Simulation summary

Compound	Symmetry	Case	Method	Remark	Result
rhombohedral Nb2PTe2	R-3m	-	r2SCAN+rVV10	-	orbital-resolved DOS at EF for Nb 4d (eV⁻¹ per Nb atom) 0.71; orbital-resolved DOS at EF for P 3p (eV⁻¹ per P atom) 0.073; orbital-resolved DOS at EF for Te 5s (eV⁻¹ per Te atom) 0.003; orbital-resolved DOS at EF for Te 5p (eV⁻¹ per Te atom) 0.24
Li(110) (Im-3m)/CrN(100) (Fm-3m)	-	-	r2SCAN+rVV10	this method failed a lab check: work of separation	interface separation energy 2.15 J m-2
Na3WF7	Cm	-	r2SCAN+U	has imaginary modes	most negative vibrational frequency of the lattice -20 cm-1; maximum phonon frequency 582 cm-1; highest LO phonon frequency at Γ 582 cm-1
Rb2YNp3O12	C2/m	-	r²SCAN	-	spin polarization ratio at the Fermi level 100 %
MnRh4In3	P4/mmm	(112) surface	r2SCAN+rVV10	-	E_vac − EF 4.66 eV
tetragonal CaCoSb2	P4/nmm	pressure: 2 GPa	LDA	-	atomic volume 20.8 Å³/atom
Zn(0001)/Mo2C(110) (ζ-Fe2N type) interface	-	-	r2SCAN+rVV10	-	work of interfacial separation per unit area 3.10 J m-2; interfacial work of adhesion (bounded above by 2γ of the metal) 1.15 J m-2; Young contact angle θY 0 degrees; interlayer distance at the interface 1.69 Å
W3Te5Se	Cm	on the lattice of W3Te5S	r2SCAN+rVV10	-	softest optical mode frequency at q = 0 (negative if unstable) 35.06 cm-1
monoclinic Bi3AsS6	P21/m	-	r2SCAN+rVV10	-	arsenic electric field gradient (Vzz) -15.4 ×10²¹ V/m²; arsenic electric field gradient (EFG) asymmetry parameter 0.12; absolute value of the nuclear quadrupole coupling constant of arsenic 115 MHz; max. NQR freq. (As) 57.9 MHz
beta-Ca3N2	-	Co on the Ca site (Co_Ca)	r2SCAN with HSE06 band edges	-	acceptor ionization energy (0/-) 1.52 eV; (0/-) CTL below the CBM 0.19 eV
rhombohedral Cd4SSeTe2	R3m	-	DSH+SOC	-	computed direct band gap 0.903 eV
tetragonal Ag2CuGeS4	I-4	-	PBEsol	-	near-Fermi-level density of states (DOS, window half-width ≈ 0.2 eV) 0.672 states/eV per atom